With r2SCAN meta-GGA, we obtain for PrZn3MnN4 in P21/m a density of 6.47 g/cm³, a formation energy ΔEcp relative to the most competing phases of 81 meV/atom and a N(EF) of 0.12 per eV per atom.
With GGA-PBEsol, we obtain for EuPb3 in Pm-3m a current-weighted MFP at 300 K of 15 nm and an abs((j_↑ − j_↓)/(j_↑ + j_↓)) of 0.0 %.
With BEEF-vdW, we obtain for Mn4FePd3 in Pmmm a density of states N(E) averaged over approximately EF ± 0.2 eV of 0.618 states/eV per atom, a spin polarization near the Fermi level of 31.77 % and a largest local magnetic moment (spin contribution) of 3.880 Bohr magnetons.
With r²SCAN+rVV10, we obtain for C8H6CuN3 in P21/c a minimum C–H interatomic distance of 1.08 Å, a minimum C–N interatomic distance of 1.34 Å, a NN C–C separation of 1.38 Å and a minimum Cu–N interatomic distance of 1.90 Å.
Calculations on Mg2MnPN4 in Fmm2 with GGA-PBEsol yield a density of 3.595 g/cm³, a mean NN distance of 1.800 Å, an a of 6.323 Å, a unit cell dimension b of 6.324 Å, a c lattice constant of 8.807 Å and a ⟨dNN⟩ (Mg site, 4-fold coordination) of 2.056 Å.
Calculations on substitutional Si on the N site in C8H8Cu2N8 in P21/c (4e site (0.32, 0.04, 0.6)) with r²SCAN+rVV10 with HSE06 band edges yield a number of unpaired electrons in the +1 charge state of 0.00, a number of unpaired electrons in the 0 charge state of 1 and a number of unpaired electrons in the -1 charge state of 0.00.
With HSE06 with spin–orbit coupling, we obtain for negative charge carriers (e⁻) in C6H4CuN5 in P-1 (remark: The electrons are so heavy that they may hop rather than move in bands, which the calculation assumes) a Seebeck coefficient (1e+18 cm⁻³ doping, 900 K) of -804 μV/K, a Seebeck coefficient (1e+19 cm⁻³ doping, 900 K) of -606 μV/K, a Seebeck coefficient (1e+20 cm⁻³ doping, 900 K) of -407 μV/K and a Seebeck coefficient (1e+21 cm⁻³ doping, 900 K) of -209 μV/K.
With r2SCAN meta-GGA, we obtain for Mn2Al2O7 in P-1 a density of 4.63 g/cm³, a formation energy ΔEcp relative to the most competing phases of 22 meV/atom and an atomisation energy per atom of 5.63 eV per atom.
With r2SCAN meta-GGA, we obtain for CaPtAl in Pnma a Vzz(Ca) of 1.87 ×10²¹ V/m², an asymmetry parameter η of the Ca EFG tensor of 0.21, an absolute value of the nuclear quadrupole coupling constant of calcium of 1.84 MHz, a highest NQR transition frequency for Ca of 0.393 MHz, a Vzz(Al) of -1.05 ×10²¹ V/m² and an asymmetry parameter η of the Al EFG tensor of 0.15.
With r2SCAN meta-GGA, we obtain for GeSi3 in P-4m2 a strongest IR peak position of 488 cm⁻¹, an IR intensity of the most intense mode of 0.95 km/mol, an IR intensity summed over all modes of 2.81 km/mol and a highest polar LO phonon frequency of 495 cm⁻¹.
Calculations on Rb2LiPbBr5 in Cmc21 with r²SCAN+rVV10 yield a CBM effective mass of 0.81 m0.
With r2SCAN meta-GGA, we obtain for Sc2Pt4InGe in Amm2 a worst-axis ρ0λ of 44.8 ×10⁻¹⁶ Ω m².
With r²SCAN+rVV10, we obtain for BaCa2PbCl8 in P2/m an absolute value of the nuclear quadrupole coupling constant of calcium of 1.63 MHz, a highest NQR transition frequency for Ca of 0.350 MHz, a Vzz(Pb) of 7.07 ×10²¹ V/m² and an asymmetry parameter η of the Pb EFG tensor of 0.12.
With r2SCAN meta-GGA, we obtain for YScZn in P4/nmm an incompressibility of 60 GPa.
With r²SCAN with HSE06 band edges, we obtain for a La antisite on the Bi site in LaBiO4 in C2/c a double donor level (+2/+1) above Ev of 1.05 eV and a double donor level (+2/+1) below Ec of 1.40 eV.
With GGA-PBEsol, we obtain for Au3Al in P-6m2 an ab-plane electron-phonon resistivity at 300 K of 10.04 micro-ohm cm, a phonon-limited resistivity along the c axis at 300 K of 8.407 micro-ohm cm, a λ of 0.262 and an electronic MFP λe (T = 300 K) of 17.76 nm.